Computed values

HfTa2B7 (space group P2/m, #10) | r²SCAN | total spin moment 0.00 μB per formula unit
K3SBr (space group Pm-3m, #221) | r2SCAN+rVV10 | total spin moment 0.00 μB per formula unit
MnTe (space group Fm-3m) | RPBE (remark: not the ground state) | total spin moment 4.78 μB per formula unit
Sc2Mg5In (space group Amm2) | r²SCAN | total spin moment 0.00 μB per formula unit
Cs2NiRhS4 (space group P2/c, #13) | HSE12 (remark: another spin order may be lower) | total spin moment 1.00 μB per formula unit
Ni2PtIn5 (space group R-3m, #166) | r²SCAN | total spin moment 0.00 μB per formula unit
InWO2 (space group C2/m, #12) | r2SCAN+U | total spin moment 0.00 μB per formula unit
V3W (space group P4/mmm, #123) | r²SCAN | total spin moment 0.00 μB per formula unit
Gd2Cu2GeSn (space group P-6m2, #187) | r²SCAN (remark: another spin order may be lower) | total spin moment 14.23 μB per formula unit
V3O7F (space group Cmmm) | r²SCAN | total spin moment 0.00 μB per formula unit
Li2Co3NbO8 (space group P63mc) | r2SCAN+U | total spin moment 0.00 μB per formula unit
Co5Pd3 (space group R3m, #160) | OFR2 (remark: another spin order may be lower) | total spin moment 9.95 μB per formula unit
SmNi3Ge2 (space group P6/mmm, #191) | GGA-PBE (remark: 4f moments left out) | total spin moment 0.00 μB per formula unit
Ag2Ni3F8 (space group C2/m) | r2SCAN+U | total spin moment 6.00 μB per formula unit
BaZn(CO3)2 (space group R-3m) | r²SCAN | total spin moment 0.00 μB per formula unit
Th3IrIn5 (space group P-62m, #189) | r²SCAN | total spin moment 0.00 μB per formula unit